Simulation summary

| compound | symmetry | system | method | result |
|---|---|---|---|---|
| rhombohedral IrCo3Pt | R3m, rhombohedral | - | PBEsol+DMFT | Sommerfeld parameter γ 63.60 mJ/(mol K²) |
| ScPd2Zn2 | R-3m | - | DFT-r2SCAN | energy above the convex hull 49 meV atom⁻¹; atomization energy per atom 3.67 eV atom⁻¹; N(EF) 0.38 per eV per atom; bare Sommerfeld coefficient 4.45 mJ/(mol K²); D_calc 8.31 g/cm^3 |
| Ag4AuIn | Cmmm | - | DFT-r2SCAN | energy above the convex hull 16 meV atom⁻¹; atomization energy per atom 2.97 eV atom⁻¹; N(EF) 0.27 per eV per atom; bare Sommerfeld coefficient 3.90 mJ/(mol K²); D_calc 11.41 g/cm^3; heat of formation with spin-orbit effects included -0.085 eV atom⁻¹ |
| Co3Ni8 | C2/m | (100) surface, 7.5 Å film | PBEsol+DMFT | Sommerfeld parameter γ 307.9 mJ/(mol K²) |